At the r²SCAN+rVV10 level, the (111̄) surface plane of Ag₂TeS₃ [Cc] shows a surface energy of 0.4 J/m2. According to r²SCAN, the (100) surface of Ca5Ge3O11 [P-1] has a surface energy of 0.8 J/m2. At the r²SCAN level, the (211) surface plane of ReSiB [I4mm] shows a surface energy of 2.4 J/m2. At the SevenNet-l3i5 (machine-learned potential) level, the (10-10) surface of ScHfP2 [R-3m] (10.6 Å film) shows a surface energy of 1.7 J/m2. According to r²SCAN, the (112) surface plane of SrGa₃Ge [I4mm] has a surface energy of 0.6 J/m2. According to r²SCAN, the (112) surface plane of Ti₂MoCo₄Al [P4/mmm] has a surface energy of 2.5 J/m2. At the r²SCAN level, the (001) surface plane of Sr₃SiO₅ (strontium oxyorthosilicate) [P4/ncc] (terminated by a half-occupied layer of Sr, with O beneath) shows a surface energy of 1.5 J/m2. According to r²SCAN+rVV10, the (0001) surface plane of Ge₂Te₃ [P3̄1m] has a surface energy of 0.1 J/m2. According to r²SCAN, the (001) surface of YAlO3 [Pnma] has a surface energy of 1.8 J/m2. At the r²SCAN+rVV10 level, the (100) surface plane of BaSn₂S₄ [Pnma] (Ba-terminated, with 2 S beneath) shows a surface energy of 0.5 J/m2. At the r²SCAN+rVV10 level, the (120) surface plane of DyAlO₃ (dysprosium orthoaluminate) [Pnma] shows a surface energy of 2.1 J/m2. At the r²SCAN level, the (201) surface plane of ErNi₄P₂ [P4₂/mnm] (spin-unpolarized) shows a surface energy of 1.8 J/m2. According to r²SCAN, the (011) surface plane of Hf₃AlN [Cmcm] has a surface energy of 2.2 J/m2. According to r²SCAN, the (213) surface plane of LuSc₂WRu₄ [I4/mmm] has a surface energy of 2.3 J/m2. According to PBEsol, the (101̄2) surface plane of Y₂InZrN₂ [P6₃/mmc] has a surface energy of 1.4 J/m2. According to PET-OMat-S (machine-learned potential), the (110) surface plane of MnAlSi [I4mm] (film 10.6 angstroms in thickness) has a surface energy of 1.7 J/m2. At the r²SCAN level, the (001) surface plane of HgIn₄Te₃ [C2/m] shows a surface energy of 0.2 J/m2. At the r²SCAN level, the (116) surface of NdGaSb2 [I-42d] shows a surface energy of 0.7 J/m2. At the r²SCAN level, the (100) surface plane of Au₂S (digold sulfide) [Pn3̄m] (terminated by a half-occupied layer of Au, with S beneath) shows a surface energy of 0.6 J/m2. At the r²SCAN+rVV10 level, the (010) surface plane of TlIn₂GaTe₄ [I222] shows a surface energy of 0.3 J/m2. According to EAM (force field), the (112̄0) surface plane of TiAuAl [P6̄m2] (film 6.5 angstroms in thickness) has a surface energy of 1.0 J/m2. At the r²SCAN+rVV10 level, the (001) surface plane of C₂H₈Cl₂CuN₄ [C2/c] (terminated by H (out of H₃N), with a half-occupied layer of H, a half-occupied layer of C₂H₄, a half-occupied layer of H, CN, Cl, H₂N (out of H₃N) and HN beneath) shows a surface energy of 0.2 J/m2. At the r²SCAN+U level, the (101̄3) surface plane of TbCrTeO₆ [P3̄1c] (remark: may be polar) shows a surface energy of 1.4 J/m2. At the r²SCAN+rVV10 level, the (101̄0) surface plane of BaMo₃Te₃ [P6₃/m] shows a surface energy of 0.5 J/m2. At the r²SCAN level, the (100) surface plane of GeSiC₂ [Pmc2₁] shows a surface energy of 2.6 J/m2. At the r²SCAN+rVV10 level, the (100) surface of Hf3N4 [Pnma] shows a surface energy of 2.0 J/m2. According to HSE06, the (11-20) surface of RbAgF2 [R-3m] (12.3 Å film) (remark: doubtful: it includes the strain energy of another functional's geometry) has a surface energy of 0.2 J/m2.